Computed values

Formula; Space group; Theory; Al–neighbour distance averaged over the 12 closest atoms [Å]
Zr₆Al₂InN₃; #63; DFT-r2SCAN; 3.142